Computed values

- hexagonal CoNi5 [P-6m2, No. 187]: r2SCAN magnetisation μ0M 1.02 T, spin polarization P at the Fermi energy -77 %
- cubic La4CoAl [F-43m, No. 216]: r2SCAN magnetisation μ0M 0.048 T, spin polarization P at the Fermi energy 22 %
- triclinic NiRh3Ir [P-1, No. 2]: r2SCAN magnetisation μ0M 0.26 T, spin polarization P at the Fermi energy -8 %
- tetragonal NbCo8 [I4/mmm, No. 139]: r2SCAN magnetisation μ0M 1.37 T, spin polarization P at the Fermi energy -56 %